DFT results

Calculations on Ba2SnOF6 (Cc, No. 9) with r²SCAN yield an electron DOS effective mass of 0.70 m0, a Nc at 300 K of 1.5e+19 cm⁻³, a ΔE to next CB of 2.62 eV, a mh* of 7.4 m0, a density of states effective mass of holes of 6.5 m0 and a NV (300 K) of 4.2e+20 cm⁻³.
With r²SCAN, we obtain for Sc5As4S (I4/m, No. 87) (remark: metallic, and in good metals electrons carry most of the heat) a ratio of bulk to shear moduli (K/G) of 1.45, a longitudinal speed of sound of 6.26 km s⁻¹, a vt of 3.75 km s⁻¹, a Debye velocity of 4.15 km s⁻¹, a Debye characteristic temperature of 456 K and a κ_min of 1.0 W/(m·K).
With r2SCAN with HSE06 band edges, we obtain for a thulium/gallium nitride (10-10) stack (remark: this method failed its lab check; 4f levels left out) a barrier height ΦBn of 0.51 eV and a barrier height ΦBp of 2.65 eV.
With r2SCAN+rVV10 with HSE06 band edges, we obtain for tetragonal platinum manganese (110) on an orthorhombic Sr2PdO3 (001) substrate (remark: this method failed a lab check: a barrier's change between two metals on one substrate) a barrier height ΦBn of 0.45 eV and a barrier height ΦBp of 1.58 eV.
With r2SCAN+rVV10 with HSE06 band edges, we obtain for P-4m2 Si3Ge(112) [diamond structure (110)] on R-3m KLaO2(10-14) a valence band offset of the film with respect to the substrate of 2.56 eV and a conduction band offset of the film with respect to the substrate of -1.75 eV.
With r2SCAN+rVV10 shifted to the HSE06 gap, we obtain for Rb3TlPu2Se6 (C2/m, No. 12) a calculated offset of the absorption onset above the band gap of 0.07 eV, a threshold energy for direct absorption of 10 per micrometer of 1.05 eV, an α_direct at λ = 589 nm of 15 per μm and an ideal solar cell efficiency for a 0.5 μm thick absorber with direct absorption only of 17.6 %.
With r2SCAN+U+rVV10 shifted to the HSE06 gap, we obtain for CsFe2PuCl8 (C2, No. 5) a threshold energy for direct absorption of 1 per micrometer of 3.62 eV, a calculated offset of the absorption onset above the band gap of 0.65 eV, a threshold energy for direct absorption of 10 per micrometer of 5.93 eV, an α_direct at λ = 589 nm of 0.00 per μm and an ideal solar cell efficiency for a 0.5 μm thick absorber with direct absorption only of 1.1 %.
With r²SCAN, we obtain for the (112) face of Ni4B3 (C2221, No. 20) (spin-restricted) a surface energy of 2.37 J/m2.